{"compound": "laitakarite (Bi₄Se₃)", "method": "optB86b-vdW", "volume of the unit cell (hexagonal axes, Z = 3) [Å³]": 640.9}
{"compound": "CsCoFeF7", "space_group": "P4mm", "method": "r2SCAN+U", "volume of the conventional unit cell (Z = 1) [Å³]": 155.7}
{"compound": "TiRu2NbO8", "space_group": "Cmmm", "method": "PET-OMat-S (machine-learned potential)", "cell volume (24 atoms) [Å³]": 268.8, "volume per atom [Å³]": 11.20}
{"compound": "La₂Mg₂Sb₃", "space_group": "C2/m", "method": "r2SCAN+rVV10", "unit cell volume (28 atoms) [Å³]": 829.1}
{"compound": "vanadium nitride", "space_group": "P6₃/mmc", "method": "GFN1-xTB (tight binding)", "conventional cell volume [Å³]": 30.86, "number of atoms in the cell": 4, "volume per atom [Å³]": 7.714}
{"compound": "CoCuNbNi", "space_group": "Pmmm", "method": "SevenNet-0 (machine-learned potential)", "remark": "doubtful: it relaxed to a cell whose proportions differ from the given one's by over 8%", "volume of the unit cell [Å³]": 50.66, "number of formula units Z": 1}
{"compound": "sodium octafluorotantalate", "space_group": "C2/c", "method": "r²SCAN", "cell volume V (Z = 4) [Å³]": 580.8, "volume per atom [Å³]": 12.10}
{"compound": "Lu₆MnPb₂", "space_group": "P6̄2m", "method": "r²SCAN", "cell volume (Z = 1) [Å³]": 238.6}
{"compound": "CsCl-type HfRh", "method": "MS2", "unit cell volume [Å³]": 33.68, "number of formula units Z": 1, "volume per atom [Å³]": 16.84}
{"compound": "EuFNaNbO₆Ti", "space_group": "Imma", "method": "r²SCAN", "unit cell volume (Z = 4) [Å³]": 542.1}
{"compound": "Ag15Al8RhB8Se32", "space_group": "P-4", "method": "r2SCANh", "unit-cell volume (Z = 1) [Å³]": 1381}
{"compound": "FeO₆Pb₂Ti", "space_group": "P4/mmm", "method": "GGA-PBEsol", "volume of the unit cell (10 atoms) [Å³]": 115.9}